Computed values

* Al17BeFe9 in No. 107: r2SCAN unit-cell volume 688.0 Å³, number of formula units Z 2, volume per atom 12.74 Å³
* Cs2PNO6 in No. 6: PBEsol unit-cell volume (10 atoms) 223.7 Å³, volume per atom 22.37 Å³